Calculated properties

Au3Ag3Al2 (P-62m), Cu_Au, 1 in 9 by r²SCAN => substitution energy 0.4 eV
BaSr2Ca3 (P4/mmm), Y_Sr, 1 in 8 by PET-OMat-S (machine-learned potential) => substitution energy 0.4 eV
ordered GaP0.375As0.625 (Cm), N_P (site 3 of 3), 1 in 6 by r²SCAN => substitution energy 1.4 eV
FeRh2Pt9 (P4/mmm), Zn_Fe, 1 in 4 by PBEsol => substitution energy -0.7 eV